tetragonal gallium selenide (I4̄, No. 82) by vdW-DF-cx → calculated E_g^dir 0.77 eV; vs experiment: GaSe (hexagonal layered): smallest direct gap = 2.2 eV
Cs2PdNiH6 (P-3m1) by r2SCAN meta-GGA → lattice parameter a 6.221 Å, c lattice constant 5.000 Å, theoretical density 4.330 g/cc, mean nearest-neighbour distance 1.938 Å, average distance d_avg from Pd to the 6 nearest atoms 1.895 Å
Re2Sb4O13 (P-1) by r2SCAN+rVV10 shifted to the HSE06 gap → RI (long-wavelength limit) 2.13, high-frequency relative permittivity 4.53, real part of the complex refractive index at 589 nm 2.20, birefringence in the long-wavelength limit 0.049, birefringence at 589 nm 0.055, Abbe number V_d 20
tetragonal Fe-Os-Al compound Fe₂OsAl (P4₂/mmc, No. 131) by r2SCAN with spin-orbit coupling, self-consistent → MCA constant K from self-consistent r2SCAN calculations -3.26 MJ/m³, magnetocrystalline anisotropy energy (MAE) per magnetic atom from self-consistent r²SCAN calculations -0.526 meV